Simulation summary

formula	symmetry	system	functional	remark	result	experiment
Rb2Sn2O3	R-3m	-	r²SCAN	-	E above hull 0.0 meV per atom; atomization energy per atom 3.93 eV per atom; crystallographic density D_x 4.65 g/cm3; ΔH_f (incl. SOC) -1.565 eV per atom	-
K2LiCdCl5	Cmc21	-	r²SCAN+rVV10 shifted to the HSE06 gap	-	n_a(589 nm) 1.70; refractive index for 589 nm light polarised parallel to the b-axis 1.71; c-axis refractive index at 589 nm 1.68	-
ZnGa2Se4 (zinc gallium selenide)	P-42m	Ga-on-Zn antisite (Ga(Zn))	HSE	-	donor level (+1/0) above E_v 2.15 eV; donor level (+1/0) below E_c 0.02 eV	-
KMgCl3 (potassium magnesium chloride)	P4/mbm	-	r²SCAN	-	frequency of the strongest IR mode 278 cm^-1; integrated IR intensity (strongest peak) 326 km/mol; IR intensity summed over all modes 1107 km/mol; highest infrared-active longitudinal optical mode frequency 349 cm^-1	-
Fe4O5F3	P1	-	r²SCAN+U	-	average Bader charge of Fe 1.99 e; average Bader charge of O -1.13 e; average Bader charge of F -0.78 e	-
Pt-Ag-Sn compound Pt2AgSn	Fm-3m	-	GGA-PBEsol	-	lowest ω_opt(Γ) (< 0 if imaginary) 85.25 cm^-1	-
SrGaAlSe4 (strontium gallium aluminum selenide)	P4/nbm	-	PET-OMat-S+D3(BJ) (machine-learned potential)	-	heat of formation -1.15 eV per atom	-
CaSi2	P42/mnm	-	HSE	doubtful: it includes the strain energy of another functional's geometry	heat of formation 0.40 eV per atom	CaSi2 (C12, R-3m): formation enthalpy = -151 kJ/mol (298 K)
ZnDyAsO	R-3m	-	r²SCANh	4f levels left out	calculated band-gap energy 1.46 eV	-
TlSbF4	P21/c	-	r²SCAN	-	one-dimensional r.m.s. amplitude of vibration of thallium atoms at 0 K 0.049 angstrom; one-dimensional r.m.s. amplitude of vibration of antimony atoms at 0 K 0.043 angstrom; one-dimensional r.m.s. amplitude of vibration of fluorine atoms at 0 K 0.079 angstrom	-
Pd-Au compound Pd2Au7	P-31m	-	EAM (force field)	-	VRH shear modulus G 31.96 GPa; Young's modulus (Voigt–Reuss–Hill average) 90.30 GPa; elastic stiffness constant C11 225.1 GPa; elastic stiffness constant C12 150.2 GPa; elastic stiffness constant C13 140.4 GPa; elastic stiffness constant C33 238.3 GPa	-
LiHgPuO5	C2/c	-	r²SCAN	-	heat of formation -1.86 eV per atom	-
Mg2HgZnS4	I-42m	-	r²SCAN	-	modulus of the zinc nuclear quadrupole coupling e²Qq/h 2.27 MHz; highest Zn NQR frequency 0.682 MHz; EFG V_zz (S) 5.53 ×10²¹ V/m²; electric field gradient asymmetry η at the sulfur nucleus 0.76; modulus of the sulfur nuclear quadrupole coupling e²Qq/h 9.28 MHz; highest S NQR frequency 5.07 MHz	-
Co3AuN (cobalt gold nitride)	Pm-3m	Ga-for-Au substitution (Ga(Au)), 1 out of 8	PBEsol+DMFT	-	maximum dynamically screened moment of a d shell in the paramagnetic state 0.904 μB; largest instantaneous d-shell moment m_inst 1.613 μB	-
CsPtF6 (cesium platinum fluoride)	R-3m	-2% strain applied along the [1-100] axis	GGA-PBEsol	-	mean atomic volume 18.0 Å³ per atom	-
BaVNiSb2 (barium vanadium nickel antimonide)	I-4m2	-	r²SCAN+rVV10	-	mean atomic volume 25.0 Å³ per atom	-